Computed values

## Li<sub>2</sub>TaNbO<sub>6</sub> [P4/mmm]
MACE-MPA-0+D3(BJ) (machine-learned potential) results
unit cell volume: 124.3 Å³
number of formula units Z: 1

## La2In3GaAl4 [Amm2]
DFT-PBEsol results
volume of the conventional unit cell: 454.3 Å³
number of formula units Z: 2

## Al<sub>3</sub>O<sub>5</sub>H [C2/c]
DFT-r2SCAN results
unit cell volume: 280.4 Å³
number of formula units Z: 4

## CsPtH<sub>2</sub> [Cmcm]
DFT-PBEsol results
volume of the unit cell: 345.3 Å³
number of formula units Z: 4
volume per atom: 21.58 Å³

## Sc<sub>9</sub>Al<sub>3</sub>N<sub>2</sub> [P-3m1]
DFT-r2SCAN results
volume of the conventional unit cell: 259.3 Å³
number of formula units Z: 1
volume per atom: 18.52 Å³

## Ta2RhCu5 [Amm2]
PET-OMat-S (machine-learned potential) results
cell volume: 220.2 Å³
number of formula units Z: 2
volume per atom: 13.76 Å³

## Pt3Cd3Sn2 [Pmm2]
DFT-PBEsol results
unit cell volume: 153.5 Å³
number of atoms in the cell: 8

## BaSn2(BO3)2 [P-3]
DFT-r2SCAN results
cell volume V (11 atoms): 195.6 Å³
volume per atom: 17.78 Å³

## In2IBr [P4/mmm]
DFT-PBE results
unit-cell volume: 163.9 Å³
number of atoms in the cell: 4

## GaGe<sub>2</sub>As [R3m]
r²SCAN+D4 results
volume of the unit cell (hexagonal axes, 12 atoms): 271.4 Å³
volume per atom: 22.62 Å³

## B7P2Bi3Sb2 [R3m]
DFT-r2SCAN results
conventional cell volume (hexagonal axes): 724.7 Å³
number of formula units Z: 3

## AlGaP<sub>2</sub> [Cm]
DFT-r2SCAN results
cell volume V (24 atoms): 498.2 Å³

## InSe [C2/m]
vdW-DF3-opt2 results
unit cell volume: 756.7 Å³
number of atoms in the cell: 24
volume per atom: 31.53 Å³

## MgSc<sub>5</sub>Ni<sub>4</sub> [P4/mmm]
DFT-PBEsol results
volume of the unit cell: 168.0 Å³
number of formula units Z: 1

## Pb2SnTiO6 [P4/mmm]
DFT-PBEsol results
cell volume (10 atoms): 128.1 Å³

## YC<sub>3</sub>N<sub>5</sub> [P2/m]
r²SCAN+rVV10 results
unit cell volume: 989.3 Å³
number of atoms in the cell: 72

## Ga<sub>4</sub>N<sub>3</sub>Sb [Pm]
DFT (LDA) results
cell volume: 123.7 Å³
number of formula units Z: 1

## Co<sub>2</sub>PtCu<sub>4</sub>Al<sub>3</sub> [P3m1]
BEEF-vdW results
remark: doubtful
unit cell volume (Z = 1): 145.9 Å³

## NdB<sub>3</sub>O<sub>6</sub> [C2/c]
MACE-MPA-0 (machine-learned potential) results
unit-cell volume: 418.5 Å³
number of formula units Z: 4

## CsGeBiBr6 [P312]
PET-MAD-S 1.6 (machine-learned potential) results
cell volume V: 380.6 Å³
number of formula units Z: 1

## AuCu3-type ScIn<sub>3</sub>
DFT-r2SCAN results
unit cell volume: 90.68 Å³
number of atoms in the cell: 4
volume per atom: 22.67 Å³

## Cd<sub>2</sub>SiGePAs<sub>3</sub> [P1]
vdW-DF3-opt2 results
unit cell volume: 194.0 Å³
number of formula units Z: 1

## BeCO3 [I41/acd]
r²SCAN+rVV10 results
volume of the conventional unit cell (Z = 16): 816.8 Å³
volume per atom: 10.21 Å³

## Mo<sub>3</sub>WO<sub>12</sub> [P4]
r²SCAN+rVV10 results
conventional cell volume: 213.1 Å³
number of formula units Z: 1